DFT results

According to r²SCAN, Hg4Mg2Se3S3 [P1, #1] has a conventional cell volume (Z = 1) of 318.3 Å³.
According to r2SCAN+rVV10, AlCr2B [P63/mmc, #194] has a unit-cell volume (8 atoms) of 89.41 Å³.
At the PET-OMAD-S (machine-learned potential) level, antifluorite Mg2Ge [Fm-3m] shows a conventional cell volume (Z = 4) of 257.1 Å³.
At the PBEsol level, B4 magnesium monosulfide shows a conventional cell volume of 90.01 Å³ and a number of formula units Z of 2.
According to HSE06, CdZr2Au3 [P4/mmm] has a unit cell volume of 116.4 Å³ and a number of atoms in the cell of 6.
According to PBEsol, HfNi3 [R-3m] has a conventional cell volume (hexagonal axes) of 447.7 Å³ and a number of formula units Z of 9.
According to r²SCAN, scheelite-type potassium tetraoxoruthenate(VII) has a volume of the unit cell of 402.7 Å³ and a number of atoms in the cell of 24.
At the MACE-MPA-0 (machine-learned potential) level, Pb2InNbO6 (PIN) [Amm2, #38] shows a unit cell volume of 303.6 Å³ and a number of atoms in the cell of 20.
According to r2SCAN+rVV10, Ta4Mn [I4/m] has a volume of the unit cell (10 atoms) of 164.2 Å³.
At the r2SCAN+rVV10 level, BiPtLa3 [Cmcm, #63] shows a cell volume (20 atoms) of 629.8 Å³.
At the r²SCAN level, VTiN2 [P4/mmm, #123] shows a cell volume (Z = 1) of 37.12 Å³.
According to PBEsol, Zr3C2 [R3m] has a cell volume (hexagonal axes, Z = 3) of 230.0 Å³.